Calculated properties

Within r²SCAN, the zirconium palladium nitride Zr4Pd2N (space group Fd-3m, no. 227) is found to have a mean phonon frequency (Zr) of 165 cm-1, a mean phonon frequency (Pd) of 113 cm-1 and a mean phonon frequency (N) of 429 cm-1.
Within r²SCAN, zincblende Sn0.5Ge0.5 is found to have a mean phonon frequency of 152 cm-1, a Debye temperature of the mean phonon frequency of 291 K, a widest phonon gap of 11 cm-1, a zero point energy of 28.2 meV/atom and an isochoric specific heat at 298 K of 0.247 J/(g K).